Simulation summary

Formula  Symmetry  Functional  Vibrational entropy at 50 K [J/(mol K)]  Vibrational entropy at 100 K [J/(mol K)]  Vibrational entropy at 200 K [J/(mol K)]  Vibrational entropy at 298 K [J/(mol K)]  Vibrational entropy at 600 K [J/(mol K)]  Vibrational entropy at 1000 K [J/(mol K)]  expt.
NaTlF$_4$  P3$_1$21  DFT (r2SCAN)  16.2  51.6  118.8  169.2  267.6  342.6  -
Heusler Co$_2$NbSn  -  DFT (r2SCAN)  8.0  36.8  89.2  125.6  193.2  243.6  -
Nb$_4$Co$_4$Si$_7$  I4/mmm  DFT (r2SCAN)  10  68  213  333  574  760  -
Sr2ZnGe2O7  P-421m  DFT (r2SCAN)  26  84  192  276  456  601  -
chalcopyrite CuAlS2  I-42d  DFT (r2SCAN)  10.0  32.0  73.6  106.0  170.4  220.0  -
Sr$_2$CeO$_4$  Pbam  DFT (r2SCAN)  11.9  46.9  119.0  175.0  287.7  374.5  -
CsCl-type CsI  Pm-3m  r²SCAN+rVV10  34.8  65.8  99.2  119.0  153.8  179.2  standard entropy = 123.05 J/(mol K) (298.15 K)
ZnGa$_2$Se$_2$S$_2$  C2  DFT (r2SCAN)  25.2  74.9  161.0  221.9  338.8  427.0  -